Formula & Space group & Functional & Result \\
\hline
Ca3Ge4Rh4 & Immm, No. 71 & r2SCAN & unit cell volume 428.8 Å³; number of formula units Z 2 \\
Ba2NiO6Pd & P3m1, No. 156 & PBEsol+U & unit cell volume (10 atoms) 138.4 Å³ \\
B6P & R-3m & LDA & unit cell volume (hexagonal axes) 355.6 Å³; number of atoms in the cell 42 \\
HfNi9V2 & R-3m, No. 166 & PBE & unit cell volume (hexagonal axes, 36 atoms) 423.4 Å³; volume per atom 11.76 Å³ \\
CoIrNi5Ru5 & Imm2, No. 44 & PET-OMat-S (machine-learned potential) & unit cell volume (Z = 2) 298.7 Å³ \\
Hg2BeTe3 & Imm2 & PBE & unit cell volume 377.3 Å³; number of formula units Z 2 \\
Sn3Ge4Te7 & C2/m & r2SCAN & unit cell volume (Z = 2) 811.8 Å³; volume per atom 28.99 Å³ \\
AlCa2FO9Si2Ti & P1, No. 1 & r2SCAN & unit cell volume (Z = 1) 179.4 Å³; volume per atom 11.21 Å³ \\
MnNiAu & Cmcm & r2SCAN & unit cell volume 169.6 Å³; number of formula units Z 4; volume per atom 14.13 Å³ \\
Cd2SeSn2Te3 & I4/mmm, No. 139 & PBEsol & unit cell volume 440.9 Å³; number of formula units Z 2 \\
Sr2SnO4 & P21/m & HSE06 & unit cell volume 252.7 Å³; number of atoms in the cell 14 \\
Gd3OSc & Pm-3m, No. 221 & r2SCAN & unit cell volume 119.1 Å³; number of atoms in the cell 5 \\
Ge3O8Pb3Zn2 & P4mm, No. 99 & rev-vdW-DF2 & unit cell volume 268.0 Å³; number of formula units Z 1; volume per atom 16.75 Å³ \\
In7Pt3 & Im-3m, No. 229 & r2SCAN & unit cell volume 859.2 Å³; number of atoms in the cell 40 \\
Cs2O9Ti3Zr & P63/m, No. 176 & r2SCANh & unit cell volume 532.2 Å³; number of atoms in the cell 30; volume per atom 17.74 Å³ \\
LiPSe2 & C2/m, No. 12 & PET-OMat-S (machine-learned potential) & unit cell volume 345.4 Å³; number of formula units Z 4 \\
Cu15TaNb4S20 & P-4 & r2SCAN & unit cell volume 824.0 Å³; number of formula units Z 1 \\
AuF7V & P1, No. 1 & r2SCAN+U & unit cell volume (9 atoms) 135.4 Å³; volume per atom 15.04 Å³ \\
gamma-CsPbI3 & Pnma & r2SCAN & unit cell volume (Z = 4) 978.8 Å³ \\
F6LiRbTi & P312, No. 149 & LAK & unit cell volume 140.6 Å³; number of atoms in the cell 9 \\
ordered Mg0.2Cd0.4Hg0.4Se & Imm2, No. 44 & PET-MAD-S 1.6 (machine-learned potential) & unit cell volume 573.8 Å³; number of atoms in the cell 20 \\
Fe2TaAl & I4/mmm & r2SCAN & unit cell volume 403.8 Å³; number of atoms in the cell 32 \\
InN & - & PBE & unit cell volume (Z = 2) 65.29 Å³ \\
Si5Sn3 & Cm, No. 8 & MACE-MPA-0 (machine-learned potential) & unit cell volume 407.8 Å³; number of formula units Z 2 \\
O6PSr2V & P4/mmm, No. 123 & PBEsol & unit cell volume (10 atoms) 107.9 Å³ \\
Cu2O & P21/m, No. 11 & r2SCAN & unit cell volume (Z = 2) 74.82 Å³ \\
CuO4Sr2 & I4/mmm, No. 139 & PBEsol+D3(BJ) & unit cell volume (Z = 2) 175.8 Å³; volume per atom 12.56 Å³ \\
r-BS & R-3m & r2SCAN+rVV10 & unit cell volume (hexagonal axes, 12 atoms) 164.1 Å³ \\
Cs3KAg2As2 & Pm & optB86b-vdW & unit cell volume 274.6 Å³; number of formula units Z 1 \\
ordered Sn0.3Ge0.3Si0.4 & Imm2, No. 44 & LAK & unit cell volume 521.8 Å³; number of atoms in the cell 20; volume per atom 26.09 Å³ \\
MoSeTe & P3m1, No. 156 & PET-MAD-S 1.6+D3(BJ) (machine-learned potential) & unit cell volume (12 atoms) 276.3 Å³ \\
Cs2Mo4O13 & P-1, No. 2 & r2SCAN+rVV10 & unit cell volume 625.9 Å³; number of formula units Z 2 \\